Calculated properties

## L10 PdPt (P4/mmm, no. 123)
r2SCAN meta-GGA results
cell volume: 30.19 Å³
number of formula units Z: 1

## TaVSi (P-62m, no. 189)
r2SCAN meta-GGA results
cell volume (Z = 3): 132.3 Å³

## Li2CdGeO4 (C2/m, no. 12)
SevenNet-l3i5 (machine-learned potential) results
cell volume (Z = 2): 172.5 Å³

## HfTiGeSi3 (C2, no. 5)
DFT (PBEsol) results
cell volume: 182.6 Å³
number of formula units Z: 2
volume per atom: 15.22 Å³

## δ-AuSn (P63/mmc)
r2SCAN meta-GGA results
cell volume (Z = 2): 92.00 Å³

## SnPbSi (P3m1, no. 156)
DFT (PBEsol) results
cell volume: 317.8 Å³
number of atoms in the cell: 12

## SnGe4Pb (P3m1, no. 156)
PET-OMAD-S (machine-learned potential) results
cell volume (Z = 1): 165.8 Å³

## anatase IrO2
MACE-MPA-0 (machine-learned potential) results
cell volume (Z = 4): 154.3 Å³
volume per atom: 12.86 Å³

## LuZnSn2 (P4/nmm, no. 129)
DFT (PBEsol) results
cell volume: 172.6 Å³
number of atoms in the cell: 8

## CaCuNiTe3 (P1, no. 1)
r2SCAN meta-GGA results
cell volume (78 atoms): 2006 Å³

## Li3SrGaTe4 (P-43m, no. 215)
BLYP results
cell volume: 307.7 Å³
number of formula units Z: 1

## WNbC2 (Pmm2)
HISS results
cell volume (4 atoms): 42.86 Å³